Computed values

crystal, symmetry, functional, remark, mixing energy relative to Ba3Fe2PbO9 and Sr3Fe2PbO9 in the P-3m1 structure [meV atom⁻¹]
Ba2SrFe2PbO9, P-3m1, TM, doubtful: it includes the strain energy of another functional's geometry, -2.461